{"formula": "Hg3(BO3)2 (mercury(II) orthoborate)", "sg": "#167", "xc": "DFT (PBEsol)", "total magnetic moment [μB per formula unit]": 0.00}
{"formula": "Ni2Cu4Al", "sg": "R3m", "xc": "DFT-LDA", "total magnetic moment [μB/formula unit]": 0.2}